[r2SCAN meta-GGA] BaTa₂O₆ (barium metatantalate) in Pbam, #55: computed minimum direct band gap = 4.08 eV; vs expt.: BaTa2O6 (tetragonal, P4/mbm): band gap 3.8 eV
[r2SCAN+rVV10] Al₄Rb₃SbBr₁₂ in I23, #197: computed minimum direct band gap = 4.22 eV